Q: What does PBE give for VAlBeO4 (C2/m)?
A: The E_form is -2.5 eV atom⁻¹.

Task: estimate the r2SCAN result for BaSiH2 (Pnma).
Answer: E_form -0.5 eV atom⁻¹